Computed values

Pb2CdS2Se in P1, no. 1 was studied in PBEsol (remark: doubtful: it relaxed to a cell whose proportions differ from the given one's by over 8%), where its lowest zone-center optical phonon frequency (negative if imaginary) equals 34.73 cm⁻¹.
SrTiIrGa in F-43m, no. 216 was studied in PBEsol, where its lowest zone-center optical phonon frequency (negative if imaginary) equals 119.2 cm⁻¹ and its optical birefringence (extraordinary minus ordinary) equals 0.000.
Within PBEsol, ZrTiCuIn in P4mm, no. 99 is found to have a lowest zone-center optical phonon frequency (negative if imaginary) of 109.2 cm⁻¹, a basal-plane resistivity due to electron-phonon scattering at 300 K of 42.78 μΩ-cm, a c-axis ρ_e-ph at 300 K of 62.44 μΩ-cm, an e-ph coupling constant of 0.495 and an electron mean free path at 300 K of 3.483 nm.
Ta8Al in I4/mmm (+0.5% biaxial strain in the (001) plane) was studied in PBEsol, where its lowest zone-center optical phonon frequency (negative if imaginary) equals 59.35 cm⁻¹.
Within PBEsol, Sr2Zn2In2Al3Ga in C2, no. 5 (at the lattice parameters of Sr2Zn2In2Cd3Ga) is found to have a lowest zone-center optical phonon frequency (negative if imaginary) of 61.20 cm⁻¹.
Within r2SCAN, BaMgSF2 in P4mm, no. 99 is found to have a lowest zone-center optical phonon frequency (negative if imaginary) of 128.3 cm⁻¹, a mean phonon thermal conductivity κ_ph at a temperature of 300 K of 3.052 W m⁻¹ K⁻¹, a lattice thermal conductivity κ_⊥ (normal to c) at 300 K of 3.470 W m⁻¹ K⁻¹, a c-axis lattice thermal conductivity at 300 K of 2.216 W m⁻¹ K⁻¹ and an orientation-averaged phonon thermal conductivity at 300 K for isotopically pure material of 3.058 W m⁻¹ K⁻¹.
ZrSn2S5Se in P3m1, no. 156 (-0.8% equibiaxial strain in (0001)) was studied in HSE06+D3(BJ), where its lowest zone-center optical phonon frequency (negative if imaginary) equals 26.47 cm⁻¹.
Within PET-MAD-S 1.6 (machine-learned potential), NbNO5 in P4/nmm, no. 129 is found to have a lowest zone-center optical phonon frequency (negative if imaginary) of -125.5 cm⁻¹.
Within MACE-MPA-0 (machine-learned potential), TaNbCr4 in F-43m, no. 216 (at the lattice parameters of HfNbCr4) is found to have a lowest zone-center optical phonon frequency (negative if imaginary) of 116.2 cm⁻¹.
Within r2SCAN, Li2InAlSeS3 in P1, no. 1 is found to have a lowest zone-center optical phonon frequency (negative if imaginary) of 89.82 cm⁻¹.
Within GFN1-xTB (tight binding), TiS in P-6m2 (+2.25% shear strain between [1-100] and [0001]) is found to have a lowest zone-center optical phonon frequency (negative if imaginary) of 236.8 cm⁻¹.
In4AlP4Sb in R3m (on the lattice of In4AlAs4Sb) was studied in PET-OMat-S (machine-learned potential), where its lowest zone-center optical phonon frequency (negative if imaginary) equals 37.52 cm⁻¹.